Calculated properties

According to DFT-PBE, ZnSn4SeTe4 (space group #107) has a unit cell volume of 607.3 Å³, a number of formula units Z of 2 and a volume per atom of 30.36 Å³.

At the r²SCAN+D3(BJ) level, WMo2ReSe8 (space group #6) shows a volume of the conventional unit cell of 245.7 Å³ and a number of atoms in the cell of 12.

At the PET-MAD-S 1.6 (machine-learned potential) level, SrCaBr2 (space group #166) shows a unit cell volume (hexagonal axes, 12 atoms) of 486.9 Å³ and a volume per atom of 40.57 Å³.

At the DFT-r2SCAN level, AgMn2GaS4 (space group #31) shows a conventional cell volume of 344.2 Å³, a number of formula units Z of 2 and a volume per atom of 21.51 Å³.

According to PET-MAD-S 1.6 (machine-learned potential), TaCu (space group #166) has a cell volume (hexagonal axes, 6 atoms) of 91.32 Å³.

At the DFT-PBEsol level, SnGe4Si (space group #8) shows a volume of the conventional unit cell of 288.9 Å³ and a number of formula units Z of 2.

According to DFT-r2SCAN, ZrAuZn4 (space group #191) has a unit cell volume of 95.82 Å³ and a number of formula units Z of 1.

According to DFT-r2SCAN, phi-AgIn2 has a conventional cell volume (12 atoms) of 269.4 Å³.

At the DFT-r2SCAN level, Ag3Al (space group #44) shows a volume of the unit cell (8 atoms) of 133.4 Å³ and a volume per atom of 16.68 Å³.

At the GAM level, ZrSiO4 (space group P63mc) shows a unit cell volume of 279.7 Å³, a number of formula units Z of 2 and a volume per atom of 23.31 Å³.

At the DFT-r2SCAN level, sodium antimonite (space group #15) shows a volume of the conventional unit cell of 1066 Å³ and a number of formula units Z of 16.

According to DFT-r2SCAN, ReIr4 (space group #87) has a unit cell volume of 142.7 Å³ and a number of atoms in the cell of 10.

According to PW91, aluminum nitride has a cell volume V (4 atoms) of 42.76 Å³ and a volume per atom of 10.69 Å³.

According to DFT-r2SCAN, stannite Ag2CoSnS4 (remark: not the ground state) has a cell volume V of 360.1 Å³ and a number of atoms in the cell of 16.

According to DFT-r2SCAN, V5CoIr4 (space group #123) has a unit cell volume (Z = 1) of 133.8 Å³ and a volume per atom of 13.38 Å³.

According to DFT-PBE, RuMoN2 (space group #187) has a unit cell volume of 41.00 Å³, a number of atoms in the cell of 4 and a volume per atom of 10.25 Å³.

According to DFT-HSE06, Na2Ag2GeSn (space group #187) has a volume of the conventional unit cell of 127.1 Å³, a number of atoms in the cell of 6 and a volume per atom of 21.18 Å³.

According to DFT (LDA), Mg2Zn2S3Se (space group #156) has a volume of the unit cell (8 atoms) of 170.1 Å³ and a volume per atom of 21.26 Å³.

According to DFT-r2SCAN, Ca2MgNP (space group #123) has a cell volume V of 93.51 Å³, a number of formula units Z of 1 and a volume per atom of 18.70 Å³.

At the DFT-r2SCAN level, zirconium digermanide (space group #70) shows a cell volume (24 atoms) of 434.2 Å³ and a volume per atom of 18.09 Å³.

According to r²SCAN+U, Sr3NiRh2O9 (space group #164) has a unit-cell volume (Z = 1) of 181.2 Å³.

According to DFT-PBEsol, CaLaN2H (space group #186) has a unit-cell volume of 139.6 Å³ and a number of formula units Z of 2.

At the DFT-HSE06 level, Cs2PdS (space group Cmcm) shows a volume of the conventional unit cell of 510.6 Å³, a number of atoms in the cell of 16 and a volume per atom of 31.91 Å³.

According to DFT-r2SCAN, Ga3Al3O6N2 (space group #166) has a unit cell volume (hexagonal axes) of 402.8 Å³, a number of formula units Z of 3 and a volume per atom of 9.590 Å³.

At the DFT (LDA) level, rock-salt scandium phosphide shows a unit cell volume of 140.8 Å³ and a number of formula units Z of 4.

At the r²SCAN+D3(BJ) level, selenium (space group #148) shows a cell volume (hexagonal axes) of 493.0 Å³ and a number of atoms in the cell of 18.

At the DFT (LDA) level, L10 AuCu (space group #123) shows a conventional cell volume (Z = 1) of 27.50 Å³.

According to DFT-r2SCAN, TcRh2 (space group #164) has a unit cell volume (3 atoms) of 41.58 Å³.

According to DFT-PBEsol, thortveitite-type scandium pyrogermanate (space group #12) has a unit cell volume of 273.2 Å³ and a number of atoms in the cell of 22.

At the DFT-r2SCAN level, Os2TiAl (space group #225) shows a conventional cell volume (Z = 4) of 225.3 Å³.

At the DFT-PBE level, B2 PdAl (space group Pm-3m) (remark: doubtful: the cell isn't fully relaxed) shows a cell volume V of 29.20 Å³, a number of formula units Z of 1 and a volume per atom of 14.60 Å³.

According to DFT-r2SCAN, BaTaO3F (space group Cmc21) has a unit cell volume (Z = 4) of 362.2 Å³ and a volume per atom of 15.09 Å³.